Simulation summary

Calculations on triclinic Ga4 O9 Sr3 (P-1) with r²SCAN+rVV10 yield a net magnetic moment μ of 0.00 μ_B/atom.
Calculations on tetragonal Sc4 Zn1 (I4/mmm) with r2SCAN yield a net magnetic moment μ of 0.55 μ_B/atom.
Calculations on orthorhombic B4 Nb1 Ti2 (Immm) with r2SCAN yield a net magnetic moment μ of 0.00 μ_B/atom.
Calculations on hexagonal Ga1 K1 O5 Sc2 (P63/mmc) with HSE06 yield a net magnetic moment μ of 0.00 μ_B/atom.
With r2SCAN, we obtain for trigonal Co2 Cu3 In5 (P3m1) (4 GPa) a net magnetic moment μ of 0.27 μ_B/atom.
With r2SCAN, we obtain for orthorhombic Eu1 O3 Se1 (Pnma) a net magnetic moment μ of 1.40 μ_B/atom.
Calculations on rhombohedral Fe5 Mn3 (R32) with HSE06 yield a net magnetic moment μ of 3.35 μ_B/atom.
Calculations on tetragonal N3 Na3 U1 (I4/mcm) with r2SCAN yield a net magnetic moment μ of 0.00 μ_B/atom.
Calculations on orthorhombic Be5 Pt3 Ti4 (Amm2) with r2SCAN yield a net magnetic moment μ of 0.00 μ_B/atom.
Calculations on monoclinic Bi2 Cs2 O12 Rb1 Ta3 (P21/m) with r²SCAN+rVV10 yield a net magnetic moment μ of 0.00 μ_B/atom.
With r2SCAN, we obtain for tetragonal Pd3 Rh1(100) surface (I4/mmm) (3.9 Å thick) a net magnetic moment μ of 0.69 μ_B/atom.
Calculations on tetragonal ordered In0.5Al0.5S (I-42d) with r2SCAN yield a net magnetic moment μ of 0.00 μ_B/atom.
With r2SCAN, we obtain for orthorhombic Cu3 O5 Sr2 (Immm) a net magnetic moment μ of 0.00 μ_B/atom.
Calculations on rhombohedral Cu3 In6 Se13 Sn1 Tl1 (R3) with r²SCAN+rVV10 yield a net magnetic moment μ of 0.00 μ_B/atom.
With r²SCAN+rVV10, we obtain for AgTiVO5 (P21/c) a net magnetic moment μ of 0.00 μ_B/atom.
Calculations on tetragonal La4 N2 O1 (I4/mmm) with r2SCAN yield a net magnetic moment μ of 0.00 μ_B/atom.